1. orthorhombic TiCo6Al5 in Cmmm, (010) slab, 12.0 Å film: r²SCAN mean distance to the nearest neighbour 2.421 Å, distance between the film's outermost nuclei 10.26 Å, shortest distance between two atoms 2.354 Å
2. TaAlSi in P21/m, +1.5% biaxial strain in the (010) plane, other dimensions held: r²SCAN mean distance to the nearest neighbour 2.609 Å, shortest distance from Al to its first shell of neighbours 2.608 Å, longest distance from Al to its first shell of neighbours 3.214 Å
3. tetragonal TiFe3Al2 in P4/mmm, (110) slab, 12.2 Å film: GGA-PBEsol mean distance to the nearest neighbour 2.447 Å, distance between the film's outermost nuclei 10.68 Å, shortest distance between two atoms 2.396 Å
4. tetragonal Sc8Ru2ZnCd in I4/mmm, on the lattice of Sc8Ru2ZnCu: GGA-PBEsol mean distance to the nearest neighbour 2.816 Å, mean distance from the Cd site to its 8 nearest neighbours 2.917 Å
5. orthorhombic Pt2B in Pnnm, (010) slab, 8.4 Å film: r²SCAN mean distance to the nearest neighbour 2.118 Å, distance between the film's outermost nuclei 7.217 Å, shortest distance between two atoms 2.079 Å
6. monoclinic Rb2TiBr4I2 in C2/m, (001) slab, 12.4 Å film: HSE mean distance to the nearest neighbour 2.807 Å, distance between the film's outermost nuclei 10.08 Å, shortest distance between two atoms 2.481 Å
7. monoclinic Zr2TiPd2Ni2As4 in Pm, +3% biaxial strain in the (001) plane, other dimensions held: r²SCAN mean distance to the nearest neighbour 2.517 Å, shortest distance from Ni to its first shell of neighbours 2.419 Å, longest distance from Ni to its first shell of neighbours 2.894 Å
8. trigonal GeTe in P3m1, sheet, 3 layers: r2SCAN+rVV10 mean distance to the nearest neighbour 2.737 Å, height between the outermost atoms 11.01 Å, mean spacing of the layers 4.736 Å